Calculated properties

We ran vdW-DF-cx on triclinic Li4Ta7Nb5O32 (P1, triclinic) and found that its energy relative to the composition-weighted average of LiNb3O8 and LiTa3O8 in their P21/c forms is -0.627 meV per atom.